Calculated properties

- MgBe3Te4 (space group Pmn21): hybrid DFT (HSE06) magnetic moment per atom 0.00 Bohr magnetons per atom